Computed values

We ran r2SCAN on orthorhombic Sc2BaS4 (space group Cmcm) and found that its isochoric heat capacity (50 K) is 37.1 J/(mol K), its isochoric heat capacity (100 K) is 95.2 J/(mol K), its isochoric heat capacity (200 K) is 145.6 J/(mol K), its isochoric heat capacity (298 K) is 160.3 J/(mol K), its isochoric heat capacity (600 K) is 170.8 J/(mol K) and its isochoric heat capacity (1000 K) is 172.9 J/(mol K). When ScCo2B2 (space group I4/mmm) is calculated with r2SCAN, quasi-harmonic to first order, at constant pressure, with the electrons' part, if any, the heat capacity at constant pressure at 300 K by r2SCAN is 100.0 J/(mol K). When melt-quenched amorphous iron-tungsten-boron (78 at.% Fe, 10 at.% W and 12 at.% B) is calculated with r2SCAN (remark: a learned potential made the glass), the vibrational entropy at 300 K is 3.30 k_B per atom and the zero-point energy is 43.5 meV/atom. We ran r2SCAN on monoclinic PdNi3TiZr2As4 (space group Pm) and found that its energy above hull is 53 meV/atom, its cohesive energy is 4.95 eV/atom, its states at Fermi level is 0.17 per eV per atom, its unenhanced Sommerfeld coefficient is 4.5 mJ/(mol K²) and its density is 7.54 g/cm³. When CuV2Te4 (space group Pm) is calculated with r2SCAN, the energy above hull is 40 meV/atom, the cohesive energy is 3.62 eV/atom, the states at Fermi level is 0.44 per eV per atom, the unenhanced Sommerfeld coefficient is 7.21 mJ/(mol K²), the density is 6.40 g/cm³ and the formation energy with spin-orbit coupling is -0.424 eV/atom. We ran r2SCAN on orthorhombic Al3Ni2La3 (space group Cmcm) and found that its energy above hull is 72 meV/atom, its cohesive energy is 4.43 eV/atom, its states at Fermi level is 0.84 per eV per atom, its unenhanced Sommerfeld coefficient is 15.84 mJ/(mol K²) and its density is 5.64 g/cm³. We ran r2SCAN on hexagonal Co7P4 (space group P-6m2) and found that its energy above hull is 69 meV/atom, its cohesive energy is 4.63 eV/atom, its states at Fermi level is 0.37 per eV per atom, its unenhanced Sommerfeld coefficient is 9.6 mJ/(mol K²) and its density is 7.46 g/cm³. When hexagonal AlV3C2 (space group P63/mmc) is calculated with r2SCAN, the vibrational entropy (50 K) is 1.2 J/(mol K), the vibrational entropy (100 K) is 12.6 J/(mol K), the vibrational entropy (200 K) is 52.2 J/(mol K), the vibrational entropy (298 K) is 90.0 J/(mol K), the vibrational entropy (600 K) is 177.0 J/(mol K) and the vibrational entropy (1000 K) is 249.6 J/(mol K). We ran r2SCAN on cubic TcMgSr2O6 (space group Fm-3m) and found that its energy above hull is 0.0 meV/atom, its cohesive energy is 5.47 eV/atom, its states at Fermi level is 0.35 per eV per atom, its unenhanced Sommerfeld coefficient is 8.2 mJ/(mol K²) and its density is 5.38 g/cm³. We ran r2SCAN on orthorhombic ZnIr6Zr5 (space group Immm) and found that its energy above hull is 79 meV/atom, its cohesive energy is 6.88 eV/atom, its states at Fermi level is 0.58 per eV per atom, its unenhanced Sommerfeld coefficient is 16.4 mJ/(mol K²), its density is 13.61 g/cm³ and its formation energy with spin-orbit coupling is -0.811 eV/atom. When orthorhombic PtPdRb2O4 (space group Amm2) (-1.2% equibiaxial strain in (100)) is calculated with PBEsol+DMFT, the electronic heat capacity coefficient γ is 29.984 mJ/(mol K²). When rhombohedral TiTaP3O12 (space group R3c) is calculated with r2SCAN, the vibrational entropy (50 K) is 22 J/(mol K), the vibrational entropy (100 K) is 71 J/(mol K), the vibrational entropy (200 K) is 180 J/(mol K), the vibrational entropy (298 K) is 275 J/(mol K), the vibrational entropy (600 K) is 500 J/(mol K) and the vibrational entropy (1000 K) is 695 J/(mol K). We ran r2SCAN on hexagonal InAuAg6 (space group P-6m2) and found that its energy above hull is 20 meV/atom, its cohesive energy is 2.93 eV/atom, its states at Fermi level is 0.23 per eV per atom, its unenhanced Sommerfeld coefficient is 4.32 mJ/(mol K²), its density is 11.18 g/cm³ and its formation energy with spin-orbit coupling is -0.053 eV/atom. We ran r2SCAN+U on monoclinic Fe4NiCuO8 (space group C2/m) and found that its isochoric heat capacity (50 K) is 25 J/(mol K), its isochoric heat capacity (100 K) is 97 J/(mol K), its isochoric heat capacity (200 K) is 211 J/(mol K), its isochoric heat capacity (298 K) is 270 J/(mol K), its isochoric heat capacity (600 K) is 325 J/(mol K) and its isochoric heat capacity (1000 K) is 340 J/(mol K). We ran r2SCAN+U on monoclinic VZn2O4 (space group C2/m) and found that its vibrational entropy (50 K) is 11.2 J/(mol K), its vibrational entropy (100 K) is 37.8 J/(mol K), its vibrational entropy (200 K) is 95.2 J/(mol K), its vibrational entropy (298 K) is 144.2 J/(mol K), its vibrational entropy (600 K) is 249.9 J/(mol K) and its vibrational entropy (1000 K) is 335.3 J/(mol K). We ran r2SCAN on orthorhombic InLa5 (space group Cmmm) and found that its energy above hull is 39 meV/atom, its cohesive energy is 3.90 eV/atom, its states at Fermi level is 1.11 per eV per atom, its unenhanced Sommerfeld coefficient is 15.72 mJ/(mol K²) and its density is 6.56 g/cm³. We ran r2SCAN on trigonal Al5Ga (space group P-3m1) and found that its energy above hull is 33 meV/atom, its cohesive energy is 3.43 eV/atom, its states at Fermi level is 0.38 per eV per atom, its unenhanced Sommerfeld coefficient is 5.40 mJ/(mol K²) and its density is 3.52 g/cm³. We ran r2SCAN+rVV10 on monoclinic USr4N4 (space group C2/m) and found that its energy above hull is 30 meV/atom, its cohesive energy is 4.83 eV/atom, its states at Fermi level is 0.19 per eV per atom, its unenhanced Sommerfeld coefficient is 4.05 mJ/(mol K²), its density is 5.27 g/cm³ and its formation energy with spin-orbit coupling is -1.191 eV/atom. When monoclinic SnSbBS4 (space group P21) is calculated with r2SCAN+rVV10, the vibrational entropy (50 K) is 35.0 J/(mol K), the vibrational entropy (100 K) is 85.4 J/(mol K), the vibrational entropy (200 K) is 163.8 J/(mol K), the vibrational entropy (298 K) is 219.8 J/(mol K), the vibrational entropy (600 K) is 330.4 J/(mol K) and the vibrational entropy (1000 K) is 416.5 J/(mol K). We ran r2SCAN on monoclinic Cr3V9B8 (space group P2/m) and found that its energy above hull is 15 meV/atom, its cohesive energy is 5.84 eV/atom, its states at Fermi level is 0.33 per eV per atom, its unenhanced Sommerfeld coefficient is 15.6 mJ/(mol K²) and its density is 6.12 g/cm³. We ran r2SCAN on cubic ScMgCu3Se4 (space group P-43m) and found that its vibrational entropy (50 K) is 46.8 J/(mol K), its vibrational entropy (100 K) is 128.7 J/(mol K), its vibrational entropy (200 K) is 252.0 J/(mol K), its vibrational entropy (298 K) is 333.9 J/(mol K), its vibrational entropy (600 K) is 486.0 J/(mol K) and its vibrational entropy (1000 K) is 599.4 J/(mol K). When tetragonal Mg7CuO8 (space group P4/mmm) is calculated with r2SCAN, the energy above hull is 22 meV/atom, the cohesive energy is 5.09 eV/atom, the states at Fermi level is 0.07 per eV per atom, the unenhanced Sommerfeld coefficient is 2.6 mJ/(mol K²) and the density is 4.04 g/cm³. We ran r2SCAN+rVV10 on glassy BN:H (39 at.% B, 26 at.% N and 35 at.% H, mass density 2.630 g cm⁻³) (remark: a learned potential made the glass; the glass is under strong stress) and found that its vibrational entropy at 300 K is 0.503 k_B per atom and its zero-point energy is 210 meV/atom. When tetragonal ordered InAs0.5P0.5 (space group I-42d) is calculated with r2SCAN+rVV10, the vibrational entropy (50 K) is 10.6 J/(mol K), the vibrational entropy (100 K) is 26.6 J/(mol K), the vibrational entropy (200 K) is 52.2 J/(mol K), the vibrational entropy (298 K) is 70.0 J/(mol K), the vibrational entropy (600 K) is 103.4 J/(mol K) and the vibrational entropy (1000 K) is 128.6 J/(mol K). When monoclinic PtCaP2 (space group P2/m) is calculated with r2SCAN, the energy above hull is 84 meV/atom, the cohesive energy is 4.65 eV/atom, the states at Fermi level is 0.08 per eV per atom, the unenhanced Sommerfeld coefficient is 0.76 mJ/(mol K²), the density is 6.17 g/cm³ and the formation energy with spin-orbit coupling is -1.005 eV/atom. When hexagonal ZnV4C2S (space group P-6m2) is calculated with r2SCAN, the energy above hull is 90 meV/atom, the cohesive energy is 5.42 eV/atom, the states at Fermi level is 0.72 per eV per atom, the unenhanced Sommerfeld coefficient is 13.52 mJ/(mol K²) and the density is 5.86 g/cm³. We ran r2SCAN on Cu3Al14Se24 (space group Cm) and found that its energy above hull is 70 meV/atom, its cohesive energy is 3.82 eV/atom, its states at Fermi level is 0.23 per eV per atom, its unenhanced Sommerfeld coefficient is 22.6 mJ/(mol K²) and its density is 4.70 g/cm³. We ran r2SCAN+rVV10 on Ni3RhSe8 (space group P-3m1) and found that its energy above hull is 11 meV/atom, its cohesive energy is 3.89 eV/atom, its states at Fermi level is 0.29 per eV per atom, its unenhanced Sommerfeld coefficient is 8.3 mJ/(mol K²) and its density is 6.82 g/cm³. When ScTa2C2 (space group C2/c) is calculated with r2SCAN, the energy above hull is 79 meV/atom, the cohesive energy is 7.70 eV/atom, the states at Fermi level is 0.37 per eV per atom, the unenhanced Sommerfeld coefficient is 4.35 mJ/(mol K²), the density is 10.54 g/cm³ and the formation energy with spin-orbit coupling is -0.672 eV/atom. We ran r2SCAN on hexagonal SnAlZr6 (space group P-6m2) and found that its energy above hull is 34 meV/atom, its cohesive energy is 5.46 eV/atom, its states at Fermi level is 0.59 per eV per atom, its unenhanced Sommerfeld coefficient is 11.20 mJ/(mol K²), its density is 6.62 g/cm³ and its formation energy with spin-orbit coupling is -0.340 eV/atom. We ran r2SCAN, harmonic on rock-salt NbC (space group Fm-3m) and found that its ratio of the lowest phonon gap's upper edge to its lower (1 if there is no gap) by r2SCAN is 2.17, its zero-point energy by r2SCAN is 69.8 meV per atom and its vibrational entropy at 298 K by r2SCAN is 36.4 J/(mol K). Experimentally, it has a standard entropy of 35.1 J/(mol K) (298 K). When monoclinic Pt3La6Te (space group P21/m) is calculated with r2SCAN, the energy above hull is 49 meV/atom, the cohesive energy is 5.41 eV/atom, the states at Fermi level is 0.93 per eV per atom, the unenhanced Sommerfeld coefficient is 22.0 mJ/(mol K²), the density is 8.02 g/cm³ and the formation energy with spin-orbit coupling is -1.112 eV/atom.